Computed values

RbIF6 (No. 166)
functional: AM05
unit cell volume (hexagonal axes, 24 atoms): 448.8 Å³
volume per atom: 18.70 Å³

Tl2InPaTe4 (No. 10)
functional: r2SCAN+rVV10
conventional cell volume (Z = 1): 274.0 Å³